Calculated properties

| Formula | Space group | Functional | Unit-cell volume (Z = 2) [Å³] |
|---|---|---|---|
| trigonal LiYbAlF6 | P-31c, trigonal | r2SCAN | 214.7 |